First-principles data

| formula | symmetry | method | elastic stiffness C11 [GPa] | elastic stiffness C12 [GPa] | elastic stiffness C13 [GPa] | elastic stiffness C22 [GPa] | elastic stiffness C23 [GPa] | elastic stiffness C33 [GPa] |
|---|---|---|---|---|---|---|---|---|
| Na3Mn(CO3)(PO4) | P21/m | r2SCAN+U | 97.3 | 27.3 | 46.3 | 118 | 51.9 | 149 |
| barium platinum antimonide Ba₃Pt₂Sb₃ | #63 | r2SCAN+rVV10 | 92.5 | 34.0 | 43.0 | 82.2 | 24.7 | 80.0 |